With DFT-r2SCAN, we obtain for InFe3 [Fm-3m] a volume of the conventional unit cell of 224.5 Å³, a number of atoms in the cell of 16 and a volume per atom of 14.03 Å³.